Calculated properties

We ran LDA on Ba2AuP (Fm-3m) (remark: without LO-TO splitting) and found that its highest Γ-point phonon frequency is 153 cm⁻¹.